Simulation summary

Formula & Symmetry & Case & Theory & Remark & Result \\
\hline
β-Ga2O3 & C2/m & Be on Ga's site next to Li on Ga's site & HSE06 & - & complex binding energy (positive if bound) for Fermi energy at mid-gap -0.50 eV; complex binding energy (positive if bound) for Fermi energy at the conduction band edge -0.70 eV; complex binding energy (positive if bound) for neutral pair from neutral constituents 0.58 eV \\
ZnPbBi2 & I-42d & on the lattice of ZnSnBi2 & HSE06 & - & wavenumber of the lowest-lying optical phonon at the Brillouin zone centre (negative if imaginary) 18.66 1/cm \\
Mg₂Rh & P6̄2m, hexagonal & - & r2SCAN & - & volume per atom 16.8 Å³/atom \\
diamond(110)–CuGa₂ interface & - & - & r2SCAN & - & specific interfacial energy 3.64 J/m2 \\
Ta₄CuPtAl₄ & Amm2, orthorhombic & - & PBEsol & - & θD from elastic constants 332.4 K \\
ScCo₄Ge₂ & P4₂/mnm, tetragonal & - & r2SCAN & - & worst-axis ρ0λ 21.0 ×10⁻¹⁶ Ω m²; transport spin polarization 73 % \\
SrAu2SiSe4 & I222 & - & r2SCAN+rVV10 & - & Vzz at the Sr nucleus -5.91 ×10²¹ V/m²; EFG asymmetry (Sr) 0.33; abs(CQ) for Sr 43.6 MHz; highest NQR transition frequency for Sr 7.21 MHz \\
NbRu2Al & Fm-3m & +0.5% biaxial strain in the (001) plane & r2SCAN & - & wavenumber of the lowest-lying optical phonon at the Brillouin zone centre (negative if imaginary) 201.1 1/cm \\
MgTiNi₂Sn₂ & R3m, rhombohedral & - & r2SCAN & - & average interband contribution to Im(ε) in the 800–2500 nm range 23 \\
Ba3Ti2O7 & Fmm2 & holes & r2SCAN + spin-orbit coupling & The holes are so heavy that they may hop rather than move in bands, which the calculation assumes & absolute Seebeck coefficient S(T = 300 K) at doping level N = 1e+18 cm⁻³ 787 uV/K; absolute Seebeck coefficient S(T = 300 K) at doping level N = 1e+19 cm⁻³ 588 uV/K; absolute Seebeck coefficient S(T = 300 K) at doping level N = 1e+20 cm⁻³ 390 uV/K; absolute Seebeck coefficient S(T = 300 K) at doping level N = 1e+21 cm⁻³ 193 uV/K \\
RhSi & Pnma, orthorhombic & conduction electrons & r2SCAN + spin-orbit coupling & The undoped crystal's own electrons and holes change the coefficient by 10 μV/K or more up to 10²¹ per cm³ at 300 K, up to 10²¹ at 600 K and up to 10²¹ at 900 K, and the second set's often at heavier doping and lower temperature too. Those values hang on the overlap, and on giving electrons and holes the same relaxation time. HSE06 gives these bands no gap & maximum power factor divided by relaxation time at room temperature 3.0 ×10¹⁰ W/(m K² s); maximum power factor divided by relaxation time at 600 K 5.9 ×10¹⁰ W/(m K² s); maximum power factor divided by relaxation time at 900 K 8.9 ×10¹⁰ W/(m K² s) \\
BaB₂S₄ & P2₁/c, monoclinic & T = 300 K & r2SCAN & - & median free path of the heat carriers 27 nm; median vg of heat-carrying phonons 2.2 km s⁻¹; τ_median of heat-conducting phonons 12 ps \\
Rb₃Co₂Cl₈ & R3̄m, rhombohedral & - & r2SCAN & - & average spin moment ms per Co site including the moments it induces 3.48 μB \\
SrAgSbS₃ & P2₁/m, monoclinic & - & r2SCAN & - & Vzz at the Ag nucleus 5.16 ×10²¹ V/m²; EFG asymmetry (Ag) 0.11; Vzz at the Sr nucleus 4.83 ×10²¹ V/m²; EFG asymmetry (Sr) 0.34; abs(CQ) for Sr 35.6 MHz; highest NQR transition frequency for Sr 5.88 MHz \\
Tm₃B₅O₁₂ & Pmna, orthorhombic & magnesium incorporated on the thulium sublattice (MgTm), 8i position, fractional coordinates 0.14, -0.0, 0.31 & r2SCAN with HSE06 band edges & further charges may be stable & zero-phonon line for electron capture in charge state 0 5.74 eV; reorganization energy for electron capture by the q = 0 defect 1.37 eV; avg. phonon energy (e⁻ capture at q = 0) 92 meV; lower bound on the electron–phonon coupling strength (Huang–Rhys S) for electron capture at defect charge 0 14.8; classical ΔEb for nonradiative electron capture at charge 0 3.50 eV; free-to-bound emission peak (radiative electron capture, initial q = 0) 4.37 eV \\
P2₁/c La₂SiO₅(101̄) covered by P4₂/mnm MoO₂(001) & - & - & r2SCAN+rVV10 & this method failed a lab check: work of separation & work per unit area to separate the interface into two free surfaces 1.35 J/m2 \\